PBEsol+DMFT run on cubic RhNiGe in F-43m, cubic finished: Sommerfeld coefficient γ = 4.578 mJ/(mol K²)
PBEsol+DMFT run on cubic HfWMn4 in F-43m, cubic, +3% [111] uniaxial strain finished: Sommerfeld coefficient γ = 39.396 mJ/(mol K²)
PBEsol+DMFT run on hexagonal TiIrAl in P-62m, hexagonal finished: Sommerfeld coefficient γ = 2.385 mJ/(mol K²)
PBEsol+DMFT run on CaIrNiP2 in I-4m2, (100) surface, 3.9 Å film finished: Sommerfeld coefficient γ = 8.195 mJ/(mol K²)
PBEsol+DMFT run on V3MoN4 in P-6m2 finished: Sommerfeld coefficient γ = 7.768 mJ/(mol K²)
PBEsol+DMFT run on Mg2NbIr in F-43m, (110) surface, 4.5 Å film finished: Sommerfeld coefficient γ = 7.524 mJ/(mol K²)
PBEsol+DMFT run on monoclinic RhNiSi3Ge in Pm, monoclinic finished: Sommerfeld coefficient γ = 3.006 mJ/(mol K²)
PBEsol+DMFT run on WCo in Pmma finished: Sommerfeld coefficient γ = 4.764 mJ/(mol K²)
PBEsol+DMFT run on monoclinic Ru4IrRhCo8 in Pm, monoclinic finished: Sommerfeld coefficient γ = 109.65 mJ/(mol K²)
PBEsol+DMFT run on tetragonal ErTiSi in P4/nmm, tetragonal finished: Sommerfeld coefficient γ = 8.010 mJ/(mol K²)
PBEsol+DMFT run on tetragonal CaTaNbRu3 in I4/mmm, tetragonal finished: Sommerfeld coefficient γ = 4.974 mJ/(mol K²)
PBEsol+DMFT run on trigonal VMoN2 in P-3m1, trigonal finished: Sommerfeld coefficient γ = 6.724 mJ/(mol K²)
PBEsol+DMFT run on RuIr in Pmma finished: Sommerfeld coefficient γ = 4.348 mJ/(mol K²)
PBEsol+DMFT run on tetragonal NbNi2Al3 in P4/mmm, tetragonal finished: Sommerfeld coefficient γ = 5.670 mJ/(mol K²)
PBEsol+DMFT run on Ta3Nb2Fe in Cmmm, (010) surface, 13.5 Å film finished: Sommerfeld coefficient γ = 18.864 mJ/(mol K²)
PBEsol+DMFT run on hexagonal Hf3Zr3FeSe2 in P-62m, hexagonal, superlattice period 1 + 1 finished: Sommerfeld coefficient γ = 17.712 mJ/(mol K²)
PBEsol+DMFT run on ZrNb2Mn in P4/mmm finished: Sommerfeld coefficient γ = 11.780 mJ/(mol K²)
PBEsol+DMFT run on rhombohedral TiNbC2 in R-3m, rhombohedral finished: Sommerfeld coefficient γ = 3.216 mJ/(mol K²)
PBEsol+DMFT run on monoclinic TiTe2 in Cm, monoclinic finished: Sommerfeld coefficient γ = 4.689 mJ/(mol K²)
PBEsol+DMFT run on trigonal K2PdNiH6 in P-3m1, trigonal finished: Sommerfeld coefficient γ = 3.26 mJ/(mol K²)
PBEsol+DMFT run on ZrNiGe in P4/nmm, at 5 GPa finished: Sommerfeld coefficient γ = 4.989 mJ/(mol K²)
PBEsol+DMFT run on tetragonal TaFeGa5 in P4/mmm, tetragonal, -2.25% (001) biaxial strain finished: Sommerfeld coefficient γ = 7.826 mJ/(mol K²)
PBEsol+DMFT run on monoclinic Y2Fe2CSn2(010) surface in C2/m, monoclinic, d_slab = 6.1 Å finished: Sommerfeld coefficient γ = 61.159 mJ/(mol K²)
PBEsol+DMFT run on orthorhombic CuCo5 in Cmmm, orthorhombic finished: Sommerfeld coefficient γ = 117.30 mJ/(mol K²)